Sc2MgRh (P4/mmm)
functional: r2SCAN
convex hull distance ΔE_hull: 10 meV atom⁻¹
E_coh: 4.35 eV atom⁻¹
DOS at the Fermi level: 0.68 per eV per atom
Sommerfeld constant without mass enhancement: 6.36 mJ/(mol K²)
ρ: 4.51 g/cm3

DyCoB4 (Pbam)
functional: r²SCAN, harmonic
entropy of lattice vibrations at 298 K at the r2SCAN level: 85.8 J/(mol K)
frequency of the top phonon branch at Γ at the r2SCAN level, ignoring LO-TO splitting: 936 cm^-1
frequency of the most unstable phonon mode from r2SCAN (negative, or 0 if all modes are stable): 0 cm^-1
lowest Γ-point optical phonon frequency (r2SCAN, negative if imaginary): 101 cm^-1
mean vibrational frequency from the r²SCAN functional: 471 cm^-1
E_ZPE (r2SCAN): 87.6 meV atom⁻¹

Ta2NbW3 (Cmmm)
functional: PBEsol+DMFT
electronic specific heat coefficient Cel/T: 10.008 mJ/(mol K²)

glassy 39.3La2O3–51.9TiO2–8.9Y2O3 (mol%)
functional: r²SCAN+rVV10
remark: a learned potential made the glass
vibrational entropy at 300 K: 2.69 k_B per atom
zero point energy EZP: 60.5 meV atom⁻¹

SbSiTe3 (R-3), element: Sb
functional: PBEsol, harmonic
ω_upper/ω_lower for the first phonon band gap (PBEsol, 1 if none): 1.44
E_ZPE from PBEsol phonons: 25.1 meV atom⁻¹
S_vib (298 K, PBEsol): 217.5 J/(mol K)
phonon band centre of the Sb sublattice (DFT-PBEsol): 93 cm^-1
average force constant of the Sb atoms from DFT-PBEsol: 74 N/m
PBEsol rms displacement of Sb along one axis at 0 K: 0.0452 Å

Pd8Cu2In (C2/m)
functional: r2SCAN
convex hull distance ΔE_hull: 12 meV atom⁻¹
E_coh: 4.13 eV atom⁻¹
DOS at the Fermi level: 0.68 per eV per atom
Sommerfeld constant without mass enhancement: 17.7 mJ/(mol K²)
ρ: 11.2 g/cm3

Ti2InN MAX phase
functional: r2SCAN
isobaric heat capacity at room temperature: 86.0 J/(mol K)
specific heat (300 K): 0.382 J/(g K)
electronic contribution to the heat capacity: 1.6 J/(mol K)

Zr4ZnC2Sb (P-6m2)
functional: r2SCAN
convex hull distance ΔE_hull: 116 meV atom⁻¹
E_coh: 5.99 eV atom⁻¹
DOS at the Fermi level: 0.51 per eV per atom
Sommerfeld constant without mass enhancement: 9.68 mJ/(mol K²)
ρ: 6.83 g/cm3
formation energy with SOC: -0.739 eV atom⁻¹

VMoO2 (R-3m)
functional: PBEsol+DMFT
electronic specific heat coefficient Cel/T: 9.084 mJ/(mol K²)

melt-quenched amorphous Fe73B15Ti12
functional: r2SCAN
remark: a learned potential made the glass
vibrational entropy at 300 K: 3.14 k_B per atom
zero point energy EZP: 45.5 meV atom⁻¹

melt-quenched amorphous Cu67W33
functional: r2SCAN
remark: a learned potential made the glass; the alloy has partly unmixed; some cells are partly ordered
vibrational entropy at 300 K: 4.31 k_B per atom
zero point energy EZP: 28.9 meV atom⁻¹

Ca5Rh3 (P63/mcm)
functional: r2SCAN
convex hull distance ΔE_hull: 62 meV atom⁻¹
E_coh: 3.64 eV atom⁻¹
DOS at the Fermi level: 0.44 per eV per atom
Sommerfeld constant without mass enhancement: 8.32 mJ/(mol K²)
ρ: 4.42 g/cm3

PdPtF6 (R-3)
functional: r2SCAN
CV,m at 50 K: 36.0 J/(mol K)
CV,m at 100 K: 81.6 J/(mol K)
CV,m at 200 K: 137.6 J/(mol K)
CV,m at 298 K: 164.0 J/(mol K)
CV,m at 600 K: 188.8 J/(mol K)
CV,m at 1000 K: 195.2 J/(mol K)

RbSc(SeO3)2 (P63mc)
functional: r2SCAN
CV,m at 50 K: 54 J/(mol K)
CV,m at 100 K: 104 J/(mol K)
CV,m at 200 K: 163 J/(mol K)
CV,m at 298 K: 195 J/(mol K)
CV,m at 600 K: 231 J/(mol K)
CV,m at 1000 K: 242 J/(mol K)

Th2CP (R-3m)
functional: r2SCAN
convex hull distance ΔE_hull: 0.0 meV atom⁻¹
E_coh: 6.80 eV atom⁻¹
DOS at the Fermi level: 0.41 per eV per atom
Sommerfeld constant without mass enhancement: 3.88 mJ/(mol K²)
ρ: 9.44 g/cm3
formation energy with SOC: -1.085 eV atom⁻¹

Sr2NiO3Cl, (100) film, about 8 Å thick
functional: PBEsol+DMFT
electronic specific heat coefficient Cel/T: 47.642 mJ/(mol K²)

α-MoB2 (P6/mmm)
functional: r²SCAN+DMFT at 600 K with a fixed double counting, paramagnetic
charge gap of the paramagnetic DMFT solution: 0.0 eV
m*/m_band (DMFT): 1.15
DMFT Sommerfeld coefficient Cel/T per formula unit: 4.0 mJ/(mol K²)
largest DMFT instantaneous local moment m_inst along the spin quantisation axis: 1.74 μ_B
largest long-lived local moment along one axis in paramagnetic DMFT: 0.16 μ_B
experiment: band gap = 0 eV (hexagonal, metallic, no gap); MoB2 (phase not stated): Sommerfeld coefficient = 3.39 mJ/(mol K²)

glassy Si33Ge32S35
functional: r²SCAN+rVV10
remark: a learned potential made the glass
vibrational entropy at 300 K: 3.31 k_B per atom
zero point energy EZP: 47.0 meV atom⁻¹

Y9Al3N2 (P-3m1)
functional: r2SCAN
convex hull distance ΔE_hull: 52 meV atom⁻¹
E_coh: 4.88 eV atom⁻¹
DOS at the Fermi level: 0.71 per eV per atom
Sommerfeld constant without mass enhancement: 23.5 mJ/(mol K²)
ρ: 4.57 g/cm3

glassy 19.2Al2O3–38.5SiO2–33.3MgO–9P2O5 (mol%)
functional: r²SCAN+rVV10
remark: a learned potential made the glass
vibrational entropy at 300 K: 1.73 k_B per atom
zero point energy EZP: 95.2 meV atom⁻¹

Ba2AuZn3Ga4 (P-4m2)
functional: r2SCAN
convex hull distance ΔE_hull: 61 meV atom⁻¹
E_coh: 2.75 eV atom⁻¹
DOS at the Fermi level: 0.47 per eV per atom
Sommerfeld constant without mass enhancement: 11.1 mJ/(mol K²)
ρ: 7.08 g/cm3
formation energy with SOC: -0.427 eV atom⁻¹

K2AlF6 (P-3m1)
functional: r2SCAN
convex hull distance ΔE_hull: 62 meV atom⁻¹
E_coh: 4.26 eV atom⁻¹
DOS at the Fermi level: 0.87 per eV per atom
Sommerfeld constant without mass enhancement: 18.54 mJ/(mol K²)
ρ: 2.95 g/cm3

Ca2NiP (Amm2)
functional: PBEsol+DMFT
electronic specific heat coefficient Cel/T: 7.312 mJ/(mol K²)

Ba4Ti3O10 (Fmm2)
functional: r2SCAN
vib. entropy (50 K): 27 J/(mol K)
vib. entropy (100 K): 102 J/(mol K)
vib. entropy (200 K): 257 J/(mol K)
vib. entropy (298 K): 384 J/(mol K)
vib. entropy (600 K): 649 J/(mol K)
vib. entropy (1000 K): 858 J/(mol K)

ScTi2Co9 (R-3m)
functional: r2SCAN
convex hull distance ΔE_hull: 40 meV atom⁻¹
E_coh: 4.83 eV atom⁻¹
DOS at the Fermi level: 0.97 per eV per atom
Sommerfeld constant without mass enhancement: 27.4 mJ/(mol K²)
ρ: 7.38 g/cm3

W4Mo (I4/m)
functional: r2SCAN
convex hull distance ΔE_hull: 3 meV atom⁻¹
E_coh: 7.50 eV atom⁻¹
DOS at the Fermi level: 0.41 per eV per atom
Sommerfeld constant without mass enhancement: 4.80 mJ/(mol K²)
ρ: 17.41 g/cm3
formation energy with SOC: 0.006 eV atom⁻¹

GaTi4N3 (P63/mmc)
functional: PBEsol+DMFT at 600 K with a fixed double counting
magnetic-ion contribution to the states at the poorer edge of the DMFT gap (0 if there is no gap or a wide band sets it): 0.00 %
electronic heat capacity coefficient by DMFT: 3.60 mJ/(mol K²)

MgBeSe2 (I-42d)
functional: r2SCAN
vib. entropy (50 K): 10.0 J/(mol K)
vib. entropy (100 K): 33.2 J/(mol K)
vib. entropy (200 K): 75.6 J/(mol K)
vib. entropy (298 K): 108.0 J/(mol K)
vib. entropy (600 K): 172.4 J/(mol K)
vib. entropy (1000 K): 222.4 J/(mol K)

CuAmOSe (P4/nmm)
functional: r2SCAN
convex hull distance ΔE_hull: 0.0 meV atom⁻¹
E_coh: 4.75 eV atom⁻¹
DOS at the Fermi level: 0.45 per eV per atom
Sommerfeld constant without mass enhancement: 4.28 mJ/(mol K²)
ρ: 9.70 g/cm3
formation energy with SOC: -1.903 eV atom⁻¹

PdIrBr6 (C2/m)
functional: r²SCAN+rVV10
convex hull distance ΔE_hull: 71 meV atom⁻¹
E_coh: 2.92 eV atom⁻¹
DOS at the Fermi level: 0.58 per eV per atom
Sommerfeld constant without mass enhancement: 10.88 mJ/(mol K²)
ρ: 6.04 g/cm3
formation energy with SOC: -0.308 eV atom⁻¹

MgSi23 (Pm-3n)
functional: r2SCAN
vib. entropy (50 K): 26 J/(mol K)
vib. entropy (100 K): 115 J/(mol K)
vib. entropy (200 K): 322 J/(mol K)
vib. entropy (298 K): 499 J/(mol K)
vib. entropy (600 K): 874 J/(mol K)
vib. entropy (1000 K): 1169 J/(mol K)

Zr3FeN (110) (Cmcm), 6.2 Å film
functional: PBEsol+DMFT
electronic specific heat coefficient Cel/T: 17.950 mJ/(mol K²)